First-principles data

Crystal & Space group & Method & Magnetic moment per formula unit [μB] \\
\hline
V5NiRu6 & Immm & r2SCAN & 0.74 \\